Computed values

With MACE-MPA-0 (machine-learned potential), we obtain for tetragonal Ta2W2Ti in I4mm a lowest zone-centre optic mode frequency (negative when imaginary) of 78.35 cm⁻¹.
Calculations on tetragonal Rb2TeCl2F4 in I4/mmm with r²SCAN+rVV10 yield an n-type DOS effective mass of 12 m_0, an effective density of states for electrons at T = 300 K of 1e+21 cm⁻³, a splitting between the lowest and second-lowest conduction bands of 1.28 eV, a hole mass of 1.8 m_0, a hole density-of-states effective mass of 2.9 m_0 and a 300 K effective density of valence-band states NV of 1.2e+20 cm⁻³.
Calculations on rhombohedral In3Se4 in R-3m with phonons alone in r²SCAN, at 300 K yield an electronic mean free path ℓ at T = 300 K from r²SCAN, with any spin–orbit coupling correction included of 5.1 nm and a r2SCAN electron-phonon resistivity at 300 K, SOC-corrected where applicable of 99.30 μΩ cm.
Calculations on MnV2O4 in Fd-3m with r²SCAN+D3 (remark: D3 may have made this false) yield an E_form of -2.5 eV atom⁻¹.